Simulation summary

When K2MgNb4O8 in #166 (gap: G0W0) is calculated with the Bethe-Salpeter equation (on r2SCAN's bands), the Eb^BSE (lowest singlet exciton) is 0.192 eV, the total oscillator strength of the first bright excitonic transition is 1.48 per nm³ and the lowest bright exciton oscillator strength for optimally polarised light is 2.2 per nm³.
We ran the Bethe-Salpeter equation (on r2SCAN's bands) on MgSeO3 in #62 and found that its Eb^BSE (lowest singlet exciton) is 1.121 eV, its energy of the first bright exciton relative to the lowest singlet exciton is 135 meV, its energy of the first non-dark singlet exciton relative to the lowest singlet is 135 meV, its total oscillator strength of the first bright excitonic transition is 2.07 per nm³, its lowest bright exciton oscillator strength for optimally polarised light is 6.2 per nm³ and its singlet–triplet exchange splitting of the lowest exciton is 838.7 meV.